{"compound": "Ta2Cu3Ge", "space_group": "P63/mmc", "method": "r2SCAN meta-GGA", "Fermi-level density of states [per eV per atom]": 0.78}
{"compound": "Ba2Au2SnAs", "space_group": "P-6m2", "method": "r2SCAN meta-GGA", "Fermi-level density of states [per eV per atom]": 0.39}
{"compound": "tetragonal Ag3La4Si", "space_group": "P4/mmm, no. 123", "method": "r2SCAN meta-GGA", "Fermi-level density of states [per eV per atom]": 0.76}
{"compound": "tetragonal GaHfPd6", "space_group": "P4/mmm, no. 123", "method": "r2SCAN meta-GGA", "Fermi-level density of states [per eV per atom]": 0.29}
{"compound": "monoclinic Au6MnPt", "space_group": "C2/m, no. 12", "method": "r2SCAN meta-GGA", "Fermi-level density of states [per eV per atom]": 0.33}
{"compound": "BaCa3Rh", "space_group": "Imm2", "method": "r2SCAN meta-GGA", "Fermi-level density of states [per eV per atom]": 0.58}
{"compound": "rhombohedral Al3Au8", "space_group": "R-3c, no. 167", "method": "r2SCAN meta-GGA", "Fermi-level density of states [per eV per atom]": 0.17}
{"compound": "monoclinic CO5Y6", "space_group": "C2/m, no. 12", "method": "r2SCAN meta-GGA", "Fermi-level density of states [per eV per atom]": 0.26}
{"compound": "orthorhombic BaRu2Si2", "space_group": "Fddd, no. 70", "method": "r2SCAN meta-GGA", "Fermi-level density of states [per eV per atom]": 0.24}
{"compound": "VPt2Zn", "space_group": "P4/mmm", "method": "r2SCAN meta-GGA", "Fermi-level density of states [per eV per atom]": 0.36}
{"compound": "orthorhombic CuLa2RhZn4", "space_group": "Amm2, no. 38", "method": "r2SCAN meta-GGA", "Fermi-level density of states [per eV per atom]": 0.44}
{"compound": "tetragonal Ca2Ge3PPt4", "space_group": "P-4m2, no. 115", "method": "r2SCAN meta-GGA", "Fermi-level density of states [per eV per atom]": 0.43}
{"compound": "tetragonal In2Pd8Se", "space_group": "P4/mmm, no. 123", "method": "r2SCAN meta-GGA", "Fermi-level density of states [per eV per atom]": 0.29}
{"compound": "Y6Te3Se2", "space_group": "R-3m", "method": "r2SCAN+rVV10", "Fermi-level density of states [per eV per atom]": 0.42}
{"compound": "rhombohedral Au6GaSiSr2", "space_group": "R-3m, no. 166", "method": "r2SCAN meta-GGA", "Fermi-level density of states [per eV per atom]": 0.30}
{"compound": "tetragonal Ge2IrMnY", "space_group": "I-4m2, no. 119", "method": "r2SCAN meta-GGA", "Fermi-level density of states [per eV per atom]": 0.33}
{"compound": "hexagonal La10Sn3Te3", "space_group": "P-62m, no. 189", "method": "r2SCAN meta-GGA", "Fermi-level density of states [per eV per atom]": 0.66}
{"compound": "cubic Br6CrRb2", "space_group": "Fm-3m, no. 225", "method": "r2SCAN+U+rVV10", "Fermi-level density of states [per eV per atom]": 0.85}
{"compound": "hexagonal B2Co3Ho", "space_group": "P6/mmm, no. 191", "method": "r2SCAN meta-GGA", "Fermi-level density of states [per eV per atom]": 0.32}
{"compound": "MoMnRhGe", "space_group": "F-43m", "method": "r2SCAN meta-GGA", "Fermi-level density of states [per eV per atom]": 0.43}
{"compound": "beta-MgPd3", "method": "r2SCAN meta-GGA", "Fermi-level density of states [per eV per atom]": 0.91}
{"compound": "cubic Cu3S4Ti", "space_group": "P-43m, no. 215", "method": "r2SCAN meta-GGA", "Fermi-level density of states [per eV per atom]": 0.87}
{"compound": "triclinic Bi4MgO28P8", "space_group": "P1, no. 1", "method": "r2SCAN meta-GGA", "Fermi-level density of states [per eV per atom]": 0.21}
{"compound": "KNp2Se6", "space_group": "Immm", "method": "r2SCAN+rVV10", "Fermi-level density of states [per eV per atom]": 0.40}
{"compound": "rhombohedral Au2Mg3Zn7", "space_group": "R-3m, no. 166", "method": "r2SCAN meta-GGA", "Fermi-level density of states [per eV per atom]": 0.20}
{"compound": "tetragonal Ga5Pt", "space_group": "I4/mcm, no. 140", "method": "r2SCAN meta-GGA", "Fermi-level density of states [per eV per atom]": 0.13}
{"compound": "cubic CuGaRhTi", "space_group": "F-43m, no. 216", "method": "r2SCAN meta-GGA", "Fermi-level density of states [per eV per atom]": 0.75}
{"compound": "Pd8CuAs2", "space_group": "Cm", "method": "r2SCAN meta-GGA", "Fermi-level density of states [per eV per atom]": 0.44}
{"compound": "orthorhombic AsCo3", "space_group": "Cmcm, no. 63", "method": "r2SCAN meta-GGA", "Fermi-level density of states [per eV per atom]": 0.52}
{"compound": "Zr2TiN", "space_group": "Immm", "method": "r2SCAN meta-GGA", "Fermi-level density of states [per eV per atom]": 0.60}
{"compound": "orthorhombic CuPt2", "space_group": "Pnma, no. 62", "method": "r2SCAN meta-GGA", "Fermi-level density of states [per eV per atom]": 0.75}
{"compound": "rhombohedral Nb6TaTi8", "space_group": "R-3, no. 148", "method": "r2SCAN meta-GGA", "Fermi-level density of states [per eV per atom]": 1.21}